{"compound": "rhombohedral Ta2AsTe2", "space_group": "R-3m", "method": "r²SCAN+rVV10", "net moment per formula unit [μB]": 0.00}
{"compound": "orthorhombic GaAlN2", "space_group": "Pmc2_1", "method": "r²SCAN+rVV10", "net moment per formula unit [μB]": 0.00}
{"compound": "tetragonal CsMoO3F", "space_group": "I-42m", "method": "r²SCAN+rVV10", "net moment per formula unit [μB]": 0.00}
{"compound": "orthorhombic BaFe2O2S2", "space_group": "Pmna", "method": "DFT (r2SCAN)", "net moment per formula unit [μB]": 0.00}